First-principles data

When Cu2InSeS2 (Cc) is calculated with r2SCAN meta-GGA, the cell volume V is 499.9 Å³ and the number of formula units Z is 4.
When monoclinic CdAg2SiS3Te (Pc) is calculated with PET-OMat-S (machine-learned potential), the volume of the conventional unit cell (16 atoms) is 408.6 Å³ and the volume per atom is 25.54 Å³.